First-principles data

r2SCAN+rVV10 with HSE06 band edges predicts that hexagonal NbSi2 (10-10) on tetragonal Rb2CaH4 (001) (remark: this method failed a lab check: a barrier's change between two metals on one substrate) has an electron barrier of 1.20 eV and a hole barrier of 3.22 eV.

r2SCAN with HSE06 band edges gives W deposited on N-terminated diamond (001) (remark: this method failed its lab check) an electron barrier of 3.20 eV and a hole barrier of 2.10 eV.

r2SCAN with HSE06 band edges gives ReSi deposited on Si (111), with interfacial Er (remark: this method failed its lab check; 4f levels left out) an electron barrier of 0.26 eV and a hole barrier of 0.86 eV.

r2SCAN+rVV10 with HSE06 band edges predicts that orthorhombic Ir3Si4 (100) on rhombohedral NaTmS2 (10-11) (remark: this method failed a lab check: a barrier's change between two metals on one substrate; 4f levels left out) has an electron barrier of 0.71 eV and a hole barrier of 2.45 eV.

r2SCAN gives Ga_Ge substitutional impurity at the Y3Ge5(0001)∥Ge(111) interface (1.2 x 10^14 cm^-2) (remark: the Fermi level reaches a band edge; an idealized interface; this method failed its lab check) an electron barrier of 0.09 eV and a hole barrier of 0.27 eV.

r2SCAN+rVV10 with HSE06 band edges gives Cu (111)/ZrSe3 monolayer (remark: the sheet didn't stay whole; this method failed a lab check: a barrier's change between two contacts, against spectra) an electron barrier of 0.217 eV and a hole barrier of 1.01 eV.

r2SCAN+rVV10 with HSE06 band edges gives Pnma HfSi(210) on F-43m BN(100) (remark: this method failed a lab check: a barrier's change between two metals on one substrate) an electron barrier of 4.03 eV and a hole barrier of 1.77 eV.

r2SCAN+rVV10 with HSE06 band edges gives P213 RhSi(110) on F-43m ZnS(110) (remark: this method failed a lab check: a barrier's change between two metals on one substrate) an electron barrier of 1.48 eV and a hole barrier of 1.92 eV.

r2SCAN+rVV10 with HSE06 band edges predicts that Pm-3m HfIr3(100) on Fm-3m YN(100) (remark: this method failed a lab check: a barrier's change between two metals on one substrate) has an electron barrier of 0.353 eV and a hole barrier of 0.711 eV.

r2SCAN+rVV10 with HSE06 band edges predicts that cubic TiN (100) on cubic BN (110) (remark: this method failed a lab check: a barrier's change between two metals on one substrate) has an electron barrier of 1.73 eV and a hole barrier of 4.06 eV.

r2SCAN with hybrid band edges predicts that GaN with an Al0.8Zr0.2O1.6 overlayer (remark: a learned potential made the glass; this method failed a lab check: barrier for electrons) has an electron barrier of 2.537 eV.

r2SCAN+rVV10 with HSE06 band edges gives the Pb-terminated PbTiO3 (100)/Os (0001) interface an electron barrier of 1.03 eV.

r2SCAN+rVV10 with HSE06 band edges gives P21/m MoTe2(001) on F-43m SiGe(110) (remark: this method failed a lab check: a barrier's change between two metals on one substrate) an electron barrier of 0.58 eV and a hole barrier of 0.43 eV.

r2SCAN+rVV10 with HSE06 band edges gives tetragonal MnPt (110) on cubic AlP (110) (remark: this method failed a lab check: a barrier's change between two metals on one substrate) an electron barrier of 0.82 eV and a hole barrier of 1.44 eV.

r2SCAN+rVV10 with HSE06 band edges predicts that tetragonal MnPt (110) on hexagonal ZnS (10-10) [4H polytype] (remark: this method failed a lab check: a barrier's change between two metals on one substrate) has an electron barrier of 1.50 eV and a hole barrier of 1.94 eV.

r2SCAN with hybrid band edges predicts that InP with a Zr0.6Tm0.4O1.8 overlayer (remark: a learned potential made the glass; this method failed its lab check; 4f levels left out) has an electron barrier of 2.304 eV and a hole barrier of 2.303 eV.

r2SCAN with HSE06 band edges gives MoSi2 deposited on BeTe (110) (remark: this method failed a lab check: a barrier's change between two contacts on one III–V crystal; this method failed a lab check: a barrier's change between two nitrides or other such compounds on Si or Ge) an electron barrier of 1.79 eV and a hole barrier of 0.62 eV.

r2SCAN+rVV10 with HSE06 band edges predicts that monoclinic Co2Al9 (011) on tetragonal CaCrO4 (110) (remark: this method failed a lab check: a barrier's change between two metals on one substrate) has an electron barrier of 0.27 eV and a hole barrier of 3.28 eV.

r2SCAN+rVV10 with HSE06 band edges predicts that tetragonal MoSi2 (001) on orthorhombic YScO3 (001) (remark: this method failed a lab check: a barrier's change between two metals on one substrate) has an electron barrier of 2.41 eV and a hole barrier of 3.89 eV.

r2SCAN+rVV10 with HSE06 band edges predicts that Fm-3m Au(100) on F-43m GaN(100) (remark: this method failed a lab check: a barrier's change between two metals on one substrate) has an electron barrier of 1.02 eV and a hole barrier of 1.99 eV. Experimentally, Au on GaN has a Schottky barrier for electrons of 0.94 eV (film, unintentionally doped n-type, HVPE, capacitance-voltage) and a Schottky barrier for holes of 2.38 eV (p-type).

r2SCAN with hybrid band edges gives 4H-SiC with a La0.6Hf0.4O1.46N0.16 overlayer (remark: a learned potential made the glass; this method failed a lab check: barrier for electrons) an electron barrier of 0.317 eV.

r2SCAN+rVV10 with HSE06 band edges gives cubic YZn (100) on tetragonal ZnP2 (001) (remark: this method failed a lab check: a barrier's change between two metals on one substrate) an electron barrier of 0.49 eV and a hole barrier of 1.63 eV.

r2SCAN+rVV10 with HSE06 band edges gives tetragonal Ti3Ge (101) on orthorhombic ScAlN2 (100) [wurtzite (11-20)] (remark: this method failed a lab check: a barrier's change between two metals on one substrate) an electron barrier of 1.36 eV and a hole barrier of 2.85 eV.

r2SCAN with HSE06 band edges predicts that Zn deposited on Si (111) has an electron barrier of 0.739 eV and a hole barrier of 0.380 eV. Experimentally, Zn on Si has a Schottky barrier for electrons of 0.75 eV ((111) face, n-type, polycrystalline contact, C-V) and a Schottky barrier for holes of 0.5 eV (p-type).